DFT results

formula	symmetry	case	method	remark	result
monoclinic MgPSSe2	C2/m, #12	electron carriers	HSE06+SOC	-	Seebeck coefficient at 600 K (doping 1e+18 per cm³) -662 μV/K; Seebeck coefficient at 600 K (doping 1e+19 per cm³) -464 μV/K; Seebeck coefficient at 600 K (doping 1e+20 per cm³) -269 μV/K; Seebeck coefficient at 600 K (doping 1e+21 per cm³) -96 μV/K
ilmenite lithium niobate	-	Li vacancy defect, in the growth limit that most favours this defect	r²SCAN with HSE06 band edges	-	formation energy with Fermi level at valence band top (charge +2) 0.61 eV; formation energy with Fermi level at valence band top (charge -1) 3.93 eV
β-magnesium sulfate	-	Mg vacancy defect	r²SCAN with HSE06 band edges	-	transition level above valence band (-1/-2) 2.73 eV; transition level below conduction band (-1/-2) 5.11 eV
As(0001) contact to ML InSe	-	-	r²SCAN+rVV10	-	unrelaxed work of separation 0.228 J/m²; spacing 3.37 Å; work function of the contact 4.652 eV; change of vacuum level on adding the sheet -0.005 eV
orthorhombic Ba6MgPd	Amm2, #38	-	r2SCAN meta-GGA	-	elastic constant (C44) 2.2 GPa; elastic constant (C55) 3.7 GPa; elastic constant (C66) 5.9 GPa
Na2HgMnCl6	R3	-	PET-OMat-S (machine-learned potential)	without LO-TO splitting	highest zone-center phonon frequency 228 cm-1
orthorhombic AlAu2Fe4Hf4In3Rh2	Fmm2, #42	-	HSE06 hybrid DFT	doubtful	formation energy -0.45 eV/atom
tetragonal CuLa5S8	I-4, #82	-	r2SCAN meta-GGA	-	theoretical least direct gap 1.54 eV
monoclinic AuO3Sb	C2/m, #12	C on the O site, Wyckoff position 8j (0.13, 0.19, 0.33)	r²SCAN with HSE06 band edges	further charges may be stable; The perfect crystal gains by a distortion that a defect or a carrier set off in another calculation, so it is probably unstable at 0 K, and these numbers are for the undistorted form	unpaired electrons (charge 0) 0.00; unpaired electrons (charge -1) 1
monoclinic Cl3HSr	P21/c, #14	-	r2SCAN meta-GGA	-	elastic constant (C11) 38.6 GPa; elastic constant (C12) 22.0 GPa; elastic constant (C13) 25.6 GPa; elastic constant (C22) 36.4 GPa; elastic constant (C23) 19.9 GPa; elastic constant (C33) 44.4 GPa
tetragonal Cd2GaLiS4	I-42m, #121	under biaxial strain of +3% in the (001) plane	HSE06 hybrid DFT	doubtful: two programs disagree under PBEsol	shortest distance from S to its first shell of neighbours 2.296 Å
hexagonal Cl9Mo2Rb3	P63/mmc, #194	-	r²SCAN+U+rVV10	-	distance to the next valence band of its spin 0.00 eV